DFT results

crystal & space group & theory & result \\
\hline
Ba₂Cu₂Cd₂S₅ & C2/m & r²SCAN & unit cell volume 509.3 Å³; number of atoms in the cell 22 \\
SiZr₂TiO₈ & P4̄m2 & MACE-MPA-0 (machine-learned potential) & unit cell volume 130.9 Å³; number of atoms in the cell 12; volume per atom 10.91 Å³ \\
ideal beta-cristobalite GeO2 & Fd-3m & SevenNet-0 (machine-learned potential) & unit cell volume (24 atoms) 510.2 Å³ \\
ZnCdO₂ & P4/mmm & PBEsol & unit cell volume 45.97 Å³; number of formula units Z 1 \\
ScIn₂GaO₆ & P6̄m2 & r²SCAN & unit cell volume (Z = 1) 121.6 Å³; volume per atom 12.16 Å³ \\
AgInO(AsO4) & P-1 & r²SCAN+rVV10 & unit cell volume 815.4 Å³; number of formula units Z 8 \\
LaNbO4 & I41/a & SevenNet-l3i5+D3(BJ) (machine-learned potential) & unit cell volume (Z = 4) 340.4 Å³; volume per atom 14.18 Å³ \\
cesium peroxide (CsO) & Immm & PBE & unit cell volume 219.4 Å³; number of atoms in the cell 8 \\
2H-TaS2 & P63/mmc & r²SCAN+rVV10 & unit cell volume 116.5 Å³; number of atoms in the cell 6 \\
GeF2 & P212121 & rev-vdW-DF2 & unit cell volume 188.8 Å³; number of formula units Z 4 \\
delafossite silver aluminum oxide & R3̄m & PBEsol & unit cell volume (hexagonal axes, 12 atoms) 131.9 Å³; volume per atom 10.99 Å³ \\
Ca₂BiBr & R3̄m & PET-MAD-S 1.6 (machine-learned potential) & unit cell volume (hexagonal axes, 12 atoms) 390.6 Å³ \\